- WSb2O6 [P-1], interstitial Sb: DD-RSH-CAM (3+/5+) transition level above the valence band 1.37 eV, (3+/5+) transition level below the conduction band 1.60 eV
- rhombohedral bismuth(III) telluride [R3̄m], Pb_Bi: DD-RSH-CAM (−/0) acceptor level above the valence band 0.00 eV, (−/0) acceptor level below the conduction band 0.72 eV
- monoclinic zinc diarsenide, V_Zn, site 4e at 0.08 0.25 0.39: r2SCAN with HSE06 band edges (remark: further charges may be stable) (−/0) acceptor level above the valence band 0.16 eV, (−/0) acceptor level below the conduction band 0.76 eV, (2−/−) double acceptor level above the valence band 0.54 eV, (2−/−) double acceptor level below the conduction band 0.38 eV
- CsKZrS₃ [C2/c], Nb_Zr: HSE06 (0/+) donor level above the valence band 1.64 eV, (0/+) donor level below the conduction band 1.36 eV, (−/0) acceptor level above the valence band 2.64 eV, (−/0) acceptor level below the conduction band 0.36 eV